Computed values

- La2Zn3In3 in Pmmm: r2SCAN elastic constant (C11) 95.4 GPa, elastic constant (C12) 37.8 GPa, elastic constant (C13) 34.1 GPa, elastic constant (C22) 79.4 GPa, elastic constant (C23) 44.8 GPa, elastic constant (C33) 78.6 GPa
- Mn4Fe2GeSi in P-4m2: r2SCAN elastic constant (C11) 167 GPa, elastic constant (C12) 129 GPa, elastic constant (C13) 60.0 GPa, elastic constant (C33) 196 GPa, elastic constant (C44) 81.4 GPa, elastic constant (C66) 150 GPa
- SrBi2O4 in I4_1: r2SCAN elastic constant (C11) 70.7 GPa, elastic constant (C12) 32.2 GPa, elastic constant (C13) 43.9 GPa, elastic constant (C33) 105 GPa, elastic constant (C44) 9.7 GPa, elastic constant (C66) 26.7 GPa
- TmZnAl in P6_3/mmc: r2SCAN elastic constant (C11) 180 GPa, elastic constant (C12) 41.3 GPa, elastic constant (C13) 50.2 GPa, elastic constant (C33) 99.0 GPa, elastic constant (C44) 71.6 GPa
- AgAlSiO4 in I-4: r2SCAN elastic constant (C11) 135 GPa, elastic constant (C12) 50.7 GPa, elastic constant (C13) 73.3 GPa, elastic constant (C33) 122 GPa, elastic constant (C44) 37.0 GPa, elastic constant (C66) 35.4 GPa
- Rb3GaF6 in P-1: r2SCAN elastic constant (C11) 47.7 GPa, elastic constant (C12) 32.8 GPa, elastic constant (C13) 31.6 GPa, elastic constant (C22) 45.9 GPa, elastic constant (C23) 37.0 GPa, elastic constant (C33) 55.5 GPa
- La3Y13O24 in C2: r2SCAN elastic constant (C46) -0.6 GPa
- La6AlBi in P4/mmm: r2SCAN elastic constant (C11) 57.3 GPa, elastic constant (C12) 35.2 GPa, elastic constant (C13) 31.5 GPa, elastic constant (C33) 61.8 GPa, elastic constant (C44) 28.2 GPa, elastic constant (C66) 27.3 GPa